compound  space group  theory  r2SCAN resistivity of a square wire of width 8 nm at 300 K [uOhm cm]
YMgCdIn intermetallic  F4̄3m, No. 216  r²SCAN  42.7
Ca₂N (calcium nitride)  P3̄m1, No. 164  r²SCAN  25.5